First-principles data

r²SCAN+rVV10 gives HoTlTe2 (#166) a single-crystal elastic constant C11 of 66.6 GPa, a single-crystal elastic constant C12 of 17.6 GPa, a single-crystal elastic constant C13 of 25.8 GPa, a single-crystal elastic constant C33 of 60.2 GPa, a single-crystal elastic constant C44 of 30.3 GPa and a single-crystal elastic constant C14 of 13.1 GPa.

r²SCAN predicts that ordered NbNiGe0.5Si0.5 (#26) has a Fermi-level density of states of 0.60 per eV per atom.

r²SCAN gives Co3Mn2Cr (#65) a Cr 3d partial density of states at the Fermi level per eV per Cr atom of 1.17, a Mn 3d partial density of states at the Fermi level per eV per Mn atom of 0.37 and a Co 3d partial density of states at the Fermi level per eV per Co atom of 0.29.

r²SCAN+rVV10 shifted to the HSE06 gap predicts that NbPbRbS4 (#11) has a n∞ of 2.42, a high-frequency dielectric constant of 5.84, a refractive index at a wavelength of 589 nm of 2.61, an optical birefringence (λ → ∞) of 0.183, a birefringence Δn at 589 nm of 0.259 and an Abbe number Vd of 9.0.

r²SCAN predicts that Mg2AlTi9N12 (P2/m) has a hyperbolic window width ΔE of 0.00 eV, a chroma √(a*² + b*²) of 32, a L* colour parameter of 61, a red–green coordinate a* of 20, a CIELAB b* of 25 and a lowest plasma energy Ep over electric-field directions of 3.36 eV.

HSE06 + SOC predicts that electrons as charge carriers in GaAuSe2 (#84) has a S at carrier concentration 1e+18 cm⁻³ and T = 600 K of -580 μV K⁻¹, a S at carrier concentration 1e+19 cm⁻³ and T = 600 K of -384 μV K⁻¹, a S at carrier concentration 1e+20 cm⁻³ and T = 600 K of -206 μV K⁻¹ and a S at carrier concentration 1e+21 cm⁻³ and T = 600 K of -81 μV K⁻¹.

r²SCAN predicts that IrAg2F7 (#15) has a Bader partial charge averaged over Ag sites of 0.89 e, a Bader partial charge averaged over Ir sites of 2.39 e and a Bader partial charge averaged over F sites of -0.60 e.

r²SCAN gives Ti4C3N (#221) a C-site Vzz of -0.08 ×10²¹ V/m², a carbon electric field gradient (EFG) asymmetry parameter of 0.00 and a N-site Vzz of 0.00 ×10²¹ V/m².

r²SCAN gives RbGa7 (R-3m) a Ga–Ga nearest-neighbor distance of 2.53 Å and a shortest Rb–Ga distance of 3.72 Å.

r²SCAN gives MoNb2O8 (#1) a frequency of the strongest Raman-active phonon of 718 1/cm, a Raman peak area percent (strongest line) of 35, a scattering efficiency of the strongest Raman line of 2100 ×10⁻⁹ per cm per sr, a Raman efficiency (total) of 6000 ×10⁻⁹ per cm per sr and an average high-frequency dielectric constant ε∞ of 4.87.

HSE06 + SOC gives electrons as charge carriers in aluminum vanadate (#186) a S at carrier concentration 1e+18 cm⁻³ and T = 600 K of -784 μV K⁻¹, a S at carrier concentration 1e+19 cm⁻³ and T = 600 K of -585 μV K⁻¹, a S at carrier concentration 1e+20 cm⁻³ and T = 600 K of -387 μV K⁻¹ and a S at carrier concentration 1e+21 cm⁻³ and T = 600 K of -191 μV K⁻¹.

r²SCAN predicts that In4Zn2La3 (#12) has a single-crystal elastic constant C44 of 41.1 GPa, a single-crystal elastic constant C55 of 21.3 GPa, a single-crystal elastic constant C66 of 50.9 GPa, a single-crystal elastic constant C15 of -5.3 GPa, a single-crystal elastic constant C25 of 0.3 GPa and a single-crystal elastic constant C35 of -18.0 GPa.

r²SCAN predicts that the (10-11) surface plane of Ni5Y (#191) (YNi2 termination above Ni) has an electron work function of 3.7 eV.

r²SCAN gives GeV4Te4S4 (#216) a vibrational Helmholtz energy A_vib at 50 K of 35 meV atom⁻¹, a vibrational Helmholtz energy A_vib at 100 K of 32 meV atom⁻¹, a vibrational Helmholtz energy A_vib at 200 K of 14 meV atom⁻¹, a vibrational Helmholtz energy A_vib at 298 K of -14 meV atom⁻¹, a vibrational Helmholtz energy A_vib at 600 K of -143 meV atom⁻¹ and a vibrational Helmholtz energy A_vib at 1000 K of -371 meV atom⁻¹.

PBEsol predicts that a neutral Nb-site vacancy in niobium indium carbide MAX phase (#194) (simulation box of 32 atoms) has a mean outward relaxation of the nearest neighbours around the defect of -0.006 Å and a greatest distance moved by any host atom of 0.078 Å.

r²SCAN gives OsPr2NaO6 (#14) a Na RMS displacement per axis at 0 K of 0.055 Å, a Pr RMS displacement per axis at 0 K of 0.033 Å, an Os RMS displacement per axis at 0 K of 0.026 Å and an O RMS displacement per axis at 0 K of 0.057 Å.

r²SCAN predicts that the (01-12) surface plane of ilmenite cadmium metastannate (#148) (O termination above O and Cd, from the bulk band edges) has a surface ionization potential of 6.8 eV.

r²SCAN gives Sc3P2S (#71) a lightness (L*) of 64, a CIE a* of -1, a CIE b* of -2 and a C*ab of 2.

r²SCAN+rVV10 gives VRbP2S7 (#5) a largest local spin moment inside an integration sphere of 1.69 μB.

r²SCAN+rVV10 with HSE06 band edges gives an O self-interstitial in Bi2OS2 (#129) a ZPL energy for electron capture by the +4 charge state of 0.68 eV, a lattice reorganization energy λ (e⁻ capture, initial q = +4) of 0.65 eV, a mean phonon energy of the q → q − 1 electron-capture transition with q = +4 of 28 meV, a S (Huang–Rhys, lower bound) for e⁻ capture at q = +4 of 22.9 and a classical NMP barrier (e⁻ capture, initial charge state +4) of 0.00 eV.

r²SCAN predicts that the (010) surface of BiNbO4 (P-1) (ending in 2 O over Bi, from the bulk band edges) has a surface EA of 2.9 eV.

MACE-MPA-0 (machine-learned potential) gives FeVAs2 (#26) a mean atomic volume of 14 Å^3/atom.

r²SCAN+rVV10 predicts that La2Pt2Te (I4/mmm) has a lightness (L*) of 72, a CIE a* of 2, a CIE b* of 7 and a C*ab of 7.

r²SCAN gives SnRhSr2O6 (#14) a net spin moment of 0.0 Bohr magnetons per atom.

vdW-DF-cx predicts that SbPO4 (P21/m) has a calculated bandgap of 4.0 eV.

r²SCAN predicts that Ir2Ru3W3 (#47) has a modulus of elasticity in shear of 186 GPa, a tensile modulus of 472 GPa, a negative ratio of transverse to axial strain of 0.27, a ρ_calc of 17.7 g cm⁻³, a bulk modulus of elasticity of 346 GPa and an elastic anisotropy (universal index) of 0.56.

r²SCAN gives Ir2MgSi (#225) a bare plasma frequency ωpl of 4.06 eV, a r.m.s. Fermi speed of 6.54 ×10⁵ m/s and a ρ0λ product of 24.7 ×10⁻¹⁶ Ω m².

r²SCAN gives U2PH2Se (#164) a net spin moment of 0.0 Bohr magnetons per atom.

optB88-vdW gives S substituting for P (site 1 of 3) in Ga2Al3P5 (I-4m2) (1 in 25) a calculated max. energy gap near EF of 1.659 eV and a calculated energy gap between occupied and unoccupied states of 0.000 eV.

r²SCAN + SOC predicts that electrons as charge carriers in Ag2Ba3S4 (#12) has a S at carrier concentration 1e+18 cm⁻³ and T = 600 K of -531 μV K⁻¹, a S at carrier concentration 1e+19 cm⁻³ and T = 600 K of -339 μV K⁻¹, a S at carrier concentration 1e+20 cm⁻³ and T = 600 K of -182 μV K⁻¹ and a S at carrier concentration 1e+21 cm⁻³ and T = 600 K of -57 μV K⁻¹.

r²SCAN+rVV10 with HSE06 band edges predicts that the P63mc AlN (0001)A/F-43m BP (111)B heterojunction, lattice match 2 has an Ev(AlN) - Ev(BP) of -2.32 eV and an Ec(AlN) - Ec(BP) of 1.38 eV.

r²SCAN predicts that Ca3Pr5Zn4 (P4/mmm) has a ρ_calc of 4.89 g cm⁻³, a decomposition energy ΔEd (compound minus competing phases) of 5 meV atom⁻¹ and a density of states at the Fermi energy of 0.66 per eV per atom.